Simulation summary

triclinic AgF₁₂Ta₂ [#2], (001) slab, terminated by F over F and TaF, from the bulk band edges | r2SCAN+rVV10 | surface ionization potential (IP): 9.40 eV
2H-CuInO₂ [#194], (101̄0) slab, terminated by CuO₂ over 2 In, from the bulk band edges | HSE06 | surface ionization potential (IP): 5.88 eV